Computed values

When monoclinic Rb₂CAs₂ (space group C2/m, no. 12) is calculated with optB86b-vdW, the unit cell volume (10 atoms) is 341.5 Å³.
When trigonal Ba₂Zn₄Mn₂As₂Te₅ (space group P3̄m1, no. 164) is calculated with r²SCAN+rVV10, the conventional cell volume (15 atoms) is 432.1 Å³.